According to r2SCAN, orthorhombic YCa$_3$S$_4$ (Pmmm) has a cell volume V of 178.6 Å³ and a number of atoms in the cell of 8.
According to PBEsol, wurtzite-stannite Cu$_2$ZnSiS$_4$ has a conventional cell volume (16 atoms) of 280.6 Å³.